Calculated properties

Within DFT-r2SCAN, Y$_2$FeNi$_2$ (space group Immm) is found to have a magnetic moment of 0.00 μB per formula unit.
GdCo2Al9 (space group P6/mmm) was studied in PBE+U (remark: another spin order may be lower), where its magnetic moment equals 7.52 μB per formula unit.
Within r²SCAN+U, Sr$_2$CuTaO$_6$ (space group I4/m) is found to have a magnetic moment of 0.00 μB per formula unit.
Within r²SCAN+rVV10, lutetium oxychloride (LuOCl) (space group R-3m) is found to have a magnetic moment of 0.00 μB per formula unit.
H$_4$MnAs$_3$NS$_6$ (space group R3) was studied in TASK (remark: other calculations of this phase find no net moment), where its magnetic moment equals 5.00 μB per formula unit.
Within PBE+U, BiMn2VO7 (space group Cm) (remark: another spin order may be lower) is found to have a magnetic moment of 8.00 μB per formula unit.
Y5InTe4 (space group Immm) was studied in r²SCAN+rVV10, where its magnetic moment equals 0.00 μB per formula unit.
barium yttrium oxide (BaY$_2$O$_4$) (space group Cmcm) was studied in DFT-PBE, where its magnetic moment equals 0.00 μB per formula unit.
BaRu2Ge2 (space group I4/mmm) was studied in DFT-r2SCAN, where its magnetic moment equals 0.00 μB per formula unit.
Within DFT-PBEsol, Ni$_8$Cu (space group I4/mmm) is found to have a magnetic moment of 4.72 μB per formula unit.
KOs$_2$O$_6$ (space group Fd-3m) was studied in DFT-PBE, where its magnetic moment equals 0.00 μB per formula unit.
cobalt dititanate (CoTi$_2$O$_5$) (space group Cmcm) was studied in DFT-PBEsol, where its magnetic moment equals 0.00 μB per formula unit.
Within DFT-r2SCAN, ZnMn$_2$S$_4$ (space group Fd-3m) is found to have a magnetic moment of 7.51 μB per formula unit.
Within r²SCAN+rVV10, Au$_2$HgP$_2$ (space group Cmcm) is found to have a magnetic moment of 0.00 μB per formula unit.
Cu$_3$Sn$_4$ (space group C2/m) was studied in DFT-r2SCAN, where its magnetic moment equals 0.00 μB per formula unit.
Within DFT-r2SCAN, RuZn$_2$H$_6$ (space group R-3) is found to have a magnetic moment of 0.00 μB per formula unit.
Within DFT-PBEsol, MnNi$_2$Bi (space group P4/mmm) (remark: doubtful: it relaxed to a cell whose proportions differ from the given one's by over 8%) is found to have a magnetic moment of 0.00 μB per formula unit.
Co$_4$PtAl$_3$ (space group P4mm) was studied in WC (remark: another spin order may be lower), where its magnetic moment equals 4.86 μB per formula unit.
Within DFT-r2SCAN, SrTi(BO$_3$)$_2$ (space group P6$_3$/m) is found to have a magnetic moment of 0.00 μB per formula unit.
Within DFT-r2SCAN, RhIr2PtAl4 (space group P4/mmm) is found to have a magnetic moment of 0.00 μB per formula unit.
Within optB86b-vdW, ilmenite-type cadmium metagermanate is found to have a magnetic moment of 0.00 μB per formula unit.
Within DFT-r2SCAN, CoV$_2$S$_4$ (space group C2/m) is found to have a magnetic moment of 1.00 μB per formula unit.
NiPdCl4 (space group P21/m) was studied in r²SCAN+U+rVV10, where its magnetic moment equals 2.00 μB per formula unit.
Within r²SCAN+rVV10, Sc$_2$TiTe$_4$ (space group C2/m) is found to have a magnetic moment of 0.00 μB per formula unit.